At the r²SCAN+rVV10 level, Rb3Sr2NpS6 in C2/m shows a modulus of the Np atomic spin moment with SO coupling of 2.20 μ_B.

At the r²SCAN and r²SCAN+rVV10 level, C5H9N2O8Y in No. 20 shows a static dielectric constant of 6.

At the r²SCAN level, AuCoNb in No. 63 shows a Nb 4d orbital occupancy per atom of 4.4, a normalized first moment of the occupied Nb 4d projected density of states about E_F of -2.55 eV, a Co 3d orbital occupancy per atom of 7.7, a normalized first moment of the occupied Co 3d projected density of states about E_F of -2.48 eV, an Au 5d orbital occupancy per atom of 9.6 and a normalized first moment of the occupied Au 5d projected density of states about E_F of -4.88 eV.

According to r²SCAN, a (1 1 0)-oriented surface of CaO6Sr2W in No. 87 has an E_surf of 1.0 J/m^2.

According to r²SCAN, Au3MgPd4 in No. 139 has an EFG V_zz (Mg) of -0.17 ×10²¹ V/m², an asymmetry parameter η of the Mg EFG tensor of 0.00, a Mg quadrupolar coupling constant C_Q (absolute value) of 0.834 MHz, a position of the highest-frequency peak in the magnesium NQR spectrum of 0.250 MHz, an EFG V_zz (Pd) of -2.41 ×10²¹ V/m² and an asymmetry parameter η of the Pd EFG tensor of 0.25.

According to r²SCAN, AlGeTm in No. 63 (remark: metallic, and in good metals electrons carry most of the heat) has a Pugh's ratio B/G of 1.45, a longitudinal elastic wave velocity (v_l) of 4.82 km s⁻¹, a transverse sound velocity of 2.89 km s⁻¹, a v_m of 3.20 km s⁻¹, a Debye temperature θ_D of 354 K and a minimum lattice thermal conductivity of 0.82 W/(m K).

At the r²SCAN level, Ni2SrZn2 in No. 70 shows a Bader partial charge averaged over Sr sites of 1.37 e, a Bader partial charge averaged over Ni sites of -0.51 e and a Bader partial charge averaged over Zn sites of -0.17 e.

According to r²SCAN, RhScSn4 in No. 140 has a Sn 5p orbital occupancy per atom of 2.6 and a normalized first moment of the occupied Sn 5p projected density of states about E_F of -3.03 eV.

At the r²SCAN+rVV10 level, La4AsTe2Se in P2/m shows a L* of 50, a CIELAB a* of -7, a color parameter b* of -9 and a C* (CIELAB color) of 12.

At the SevenNet-0 (machine-learned potential) level, ordered In0.6Al0.4P0.4Sb0.6 in No. 160 ((0001) biaxial strain, ε = -3%) (remark: without LO-TO splitting) shows an ω_max(Γ) of 410 cm-1.

According to r²SCAN, Al2TeY5 in No. 140 has an Y 4d orbital occupancy per atom of 2.1, a normalized first moment of the occupied Y 4d projected density of states about E_F of -1.53 eV, an Al 3p orbital occupancy per atom of 2.5, a normalized first moment of the occupied Al 3p projected density of states about E_F of -1.62 eV, a Te 5s orbital occupancy per atom of 1.6 and a normalized first moment of the occupied Te 5s projected density of states about E_F of -12.61 eV.

According to r²SCAN with hybrid band edges, amorphous Si0.7Sc0.3O1.85 on Si (remark: a learned potential made the glass; this method failed its lab check) has a ΔE_c (Si0.7Sc0.3O1.85 relative to Si) of 2.413 eV and a ΔE_v (hole barrier) of 4.725 eV.

At the r²SCAN+rVV10 level, NbPtSe4 in Cm shows a Bader partial charge averaged over Pt sites of 0.02 e, a Bader partial charge averaged over Nb sites of 1.66 e and a Bader partial charge averaged over Se sites of -0.42 e.

At the r²SCAN level, CSeZr2 MAX phase (remark: metallic, and in good metals electrons carry most of the heat) shows a Pugh's ratio B/G of 1.44, a longitudinal elastic wave velocity (v_l) of 6.67 km s⁻¹, a transverse sound velocity of 4.00 km s⁻¹, a v_m of 4.43 km s⁻¹, a Debye temperature θ_D of 518 K and a minimum lattice thermal conductivity of 1.3 W/(m K).

At the r²SCAN level, BiSnSbO6 in P-31c shows an electron band mass of 0.47 m_0.

At the r²SCAN level, MgCrB4 in Immm shows a largest spin magnetic moment in an atom-centered sphere of 2.00 μ_B.

At the r²SCAN with HSE06 band edges level, Al_Zn in ordered inverse spinel O4TiZn2 (Wyck. 4a, frac. coords. 0 0.24 0) (remark: further charges may be stable) shows a number of unpaired spins in charge state +1 of 0.00 and a number of unpaired spins in charge state 0 of 1.

According to r²SCAN, Pt2Rh3V in No. 65 has a calculated band gap of 0.0 eV.

At the r²SCAN level, AgCd2F9Rb3 in No. 164 shows a magnetic moment per atom of 0.1 Bohr magnetons per atom.

According to r²SCAN, Sc5Ni2Au in I4/mcm has a magnetic moment per atom of 0.1 Bohr magnetons per atom.

At the r²SCAN level, a (0 1 0)-oriented surface of Au2Sn2Sr in No. 11 (film 6.9 angstroms in thickness) shows an E_surf of 0.7 J/m^2.

According to r²SCAN+rVV10, I41/amd Sn(100) on P-6m2 NbN(10-11), fit 3 has a work of separation (WoS) of 2.69 J/m^2, a minimum interfacial distance of 2.86 Å and a V_CPD of 0.523 eV.

According to HSE, N_O in chekhovichite (Bi2O11Te4) (site multiplicity 4, Wyckoff letter e, coordinates 0.37 0.52 0.04) has a transition level ε(3+/2+) measured from the VBM of 0.81 eV and a transition level ε(3+/2+) measured down from the CBM of 3.26 eV.

According to r²SCAN+U+rVV10, Cl6SnV in No. 163 has a Curie–Weiss temperature of -107 K.

At the r²SCAN+rVV10 level, cubic perovskite CdCsF3 shows an electron band mass of 0.42 m_0.

According to r²SCAN with spin–orbit coupling, Ti6Mn5Rh in Immm has a μ_orb of Rh (spins ∥ b) of 0.011 μ_B.

According to r²SCAN, Pt3RhZn in No. 63 has an ω_p of 4.26 eV, a square root of the mean-square Fermi velocity of 3.48 ×10⁵ m/s, a ρ_0λ product of 10.9 ×10⁻¹⁶ Ω m², a lowest free-carrier plasma energy of 2.71 eV, a largest intraband plasma frequency of 4.96 eV and a product of bulk resistivity and mean free path (ρ_0λ) along the optimal axis of 8.12 ×10⁻¹⁶ Ω m².

According to GGA-PBEsol, Co3Pt3Ru3TaV2 in No. 2 has a bulk elastic modulus of 292 GPa.

At the r²SCAN level, CoMnTi4 in No. 123 shows an ω_p of 4.06 eV, a square root of the mean-square Fermi velocity of 3.28 ×10⁵ m/s, a ρ_0λ product of 10.4 ×10⁻¹⁶ Ω m², a lowest free-carrier plasma energy of 3.11 eV, a largest intraband plasma frequency of 4.46 eV and a product of bulk resistivity and mean free path (ρ_0λ) along the optimal axis of 8.81 ×10⁻¹⁶ Ω m².

According to HSE, SbSeY in No. 139 has a formation energy per atom of -1.5 eV/atom.

According to AM05, Ga3La2Sc in No. 123 has a DOS within ~0.2 eV of E_F of 0.583 states/eV per atom.

At the r²SCAN level, ScB12/diamond(110) shows a γ_int of 3.73 J/m^2.